First-principles data

In2S3 (space group R-3c)
functional: HSE
magnetic moment per formula unit: 0.00 μB

V2OsSi (space group P42/mmc)
functional: r²SCAN
total magnetic moment: 0.00 μB per formula unit

NdCoSb2 (space group P4/nmm)
functional: vdW-DF2
remark: doubtful: the cells may be in different spin or electronic states, so their differences needn't come from the stated change; other calculations of this phase find no net moment
total magnetic moment: 4.02 μB per formula unit

Cs2MnSnTe4 (space group I-42m)
functional: GGA-PBE
magnetic moment: 0.00 μB per formula unit

NiSO4 (space group Cmcm)
functional: r²SCAN
net moment per formula unit: 0.00 μB

K4NaLiP18 (space group P1)
functional: r²SCAN
total magnetic moment: 0.00 μB/formula unit

Ba6AmCl2F12 (space group P-6)
functional: r²SCAN
magnetic moment: 7.00 μB per formula unit

CoPt2Fe (space group Pmmm)
functional: DFT-LDA
remark: another spin order may be lower
net magnetic moment: 5.54 μB per formula unit

Ca2RuO3Cl (space group Pmc2_1)
functional: r²SCAN+rVV10
remark: the magnetic order is undecided
magnetic moment per formula unit: 1.00 μB

Ca2MgO3 (space group P-3m1)
functional: r²SCAN0
net moment per formula unit: 0.00 μB

D022 Ni3Al
functional: r²SCAN
total spin moment: 0.8 μB/formula unit

Lu7HfW8O32 (space group P1)
functional: r²SCAN+U
remark: the magnetic order is undecided
net magnetic moment: 9.00 μB/formula unit

AgCuSnTe3 (space group P2_1/m)
functional: r²SCAN+rVV10
total magnetic moment per formula unit: 0.00 μB

Zr2VRe (space group R-3m)
functional: LDA (VWN)
total magnetic moment per formula unit: 0.00 μB

KCoO2 (space group I-42d)
functional: r²SCAN+rVV10
total magnetic moment per formula unit: 0.00 μB

ScZrN (space group P3m1)
functional: r²SCAN
total magnetic moment per formula unit: 0.25 μB

Mn4SiTe2 (space group P4/nmm)
functional: r²SCAN+rVV10
total magnetic moment: 0.00 μB per formula unit

HfCuSiAs (space group P4/nmm)
functional: GGA-PBEsol
total magnetic moment: 0.00 μB per formula unit

As2S3 (space group P21)
functional: r²SCAN+rVV10
magnetic moment: 0.00 μB/formula unit

PtNi4 (space group R-3m)
functional: PW91
remark: another spin order may be lower
magnetic moment: 2.93 μB per formula unit

CuAlTeSe (space group I2_12_12_1)
functional: HSE06+D3
total magnetic moment: 0.00 μB per formula unit

Ag2HgGeSe3S (space group Cm)
functional: HSE06+D3
total magnetic moment: 0.00 μB per formula unit

Pu4BiAs3 (space group Pm-3m)
functional: HSE
remark: another spin order may be lower
total spin moment: 20.0 μB/formula unit

NaFeSe2 (space group P3m1)
functional: r²SCAN
total magnetic moment: 0.00 μB/formula unit

PdAu3H (space group P4/nmm)
functional: r²SCAN
total magnetic moment per formula unit: 0.00 μB

Mn2PtVO6 (space group R3)
functional: r²SCAN+rVV10
net magnetic moment: 0.00 μB/formula unit

Ag2Se7S8 (space group C2)
functional: GGA-PBE
magnetic moment: 0.00 μB/formula unit

ScNbCo2 (space group P4/mmm)
functional: DFT-LDA
net magnetic moment: 0.00 μB per formula unit

CeRhZn (space group Pnma)
functional: r²SCAN
total spin moment per formula unit: 0.00 μB

Li2BaTb3ScTe6 (space group R3m)
functional: r²SCAN
remark: 4f moments left out
magnetic moment per formula unit: 0.00 μB

Cu2InAlSe4 (space group I-4)
functional: r²SCAN
net moment per formula unit: 0.00 μB

Rb2MgPdF6 (space group I4/mmm)
functional: r²SCAN+rVV10
net moment: 0.00 μB/formula unit